Simulation summary

Q: What does HSE06 give for Ge3Si13 (P1)?
A: The calculated band gap is 1.10 eV.

Q: What does r2SCAN+rVV10 give for orthorhombic LaTiBi3 (Pbcm)?
A: The mean Bader charge (La) is 1.46 e, the mean Bader charge (Ti) is 1.17 e and the mean Bader charge (Bi) is -0.88 e.

Q: What does HSE06 fit to orders give for LaCu2O4 (C2/c) (transition: Curie) (remark: from a doubtful fit)?
A: The Curie-Weiss temperature by the fit to orders in HSE06 is 10 K.

Q: What does r2SCAN with HSE06 band edges give for the Mg_In defect in tetragonal AgCuIn2S4 (I-42m) (at the allowed chemical potentials that minimize its formation energy)?
A: The formation energy with Fermi level at valence band top (charge 0) is 0.92 eV and the formation energy with Fermi level at valence band top (charge -1) is 1.00 eV.